Calculated properties

When sodium tin fluoride (Na4Sn3F10) [C2/c] is calculated with r2SCAN shifted to the HSE06 gap, the refractive index at 589 nm (along b) is 1.61, the refractive index at 589 nm (perpendicular to the bc plane) is 1.61 and the refractive index at 589 nm (along c) is 1.67.
We ran r2SCAN+rVV10 shifted to the HSE06 gap on Ba3SbAs [P21/c] and found that its refractive index at 589 nm (at 12° from c) is 3.47, its refractive index at 589 nm (along b) is 3.47 and its refractive index at 589 nm (at 21° from a) is 3.68.
When Ra2PoO [P4/nmm] is calculated with r2SCAN shifted to the HSE06 gap + spin-orbit coupling, the refractive index at 589 nm (across c) is 2.78 and the refractive index at 589 nm (along c) is 2.56.
We ran r2SCAN shifted to the HSE06 gap on yttrium magnesium hafnium oxide (Y2MgHfO6) [P21/c] and found that its refractive index at 589 nm (at 19° from c) is 1.95, its refractive index at 589 nm (along b) is 1.99 and its refractive index at 589 nm (at 14° from a) is 2.00.
When lithium uranium vanadium oxide (Li2U3V2O15) [I41/amd] is calculated with r2SCAN shifted to the HSE06 gap + spin-orbit coupling, the refractive index at 589 nm (across c) is 1.96 and the refractive index at 589 nm (along c) is 2.06.
When CrSiF6 [P-1] is calculated with r2SCAN+U shifted to the HSE06 gap, the refractive index at 589 nm (at 60° from b) is 1.42, the refractive index at 589 nm (at 30° from b) is 1.43 and the refractive index at 589 nm (at 31° from c) is 1.43.
When Cs3Cd2GeBr9 [P-3m1] is calculated with r2SCAN+rVV10 shifted to the HSE06 gap, the refractive index at 589 nm (across c) is 2.21 and the refractive index at 589 nm (along c) is 2.22.
We ran r2SCAN+rVV10 shifted to the HSE06 gap on rubidium dysprosium bismuth telluride (Rb3Dy2BiTe6) [C2/m] and found that its refractive index at 589 nm (perpendicular to the ab plane) is 2.78, its refractive index at 589 nm (along b) is 3.15 and its refractive index at 589 nm (along a) is 3.15.
When barium mercury antimonide (Ba2HgSb2) [Cmc21] is calculated with r2SCAN+rVV10 shifted to the HSE06 gap, the refractive index at 589 nm (along a) is 4.48, the refractive index at 589 nm (along b) is 4.16 and the refractive index at 589 nm (along c) is 4.34.
We ran r2SCAN shifted to the HSE06 gap on Ca4O3F2 [C2/m] and found that its refractive index at 589 nm (at 59° from a) is 1.67, its refractive index at 589 nm (at 25° from c) is 1.69 and its refractive index at 589 nm (along b) is 1.70.
We ran r2SCAN+rVV10 shifted to the HSE06 gap on C6H10N4O4 [P-1] and found that its refractive index at 589 nm (at 31° from a) is 1.48, its refractive index at 589 nm (at 9° from b) is 1.81 and its refractive index at 589 nm (at 19° from c) is 2.01.
When C18H15Br2NO2 [Pc] is calculated with r2SCAN+rVV10 shifted to the HSE06 gap, the refractive index at 589 nm (along b) is 1.79, the refractive index at 589 nm (at 14° from c) is 1.94 and the refractive index at 589 nm (at 12° from a) is 2.07.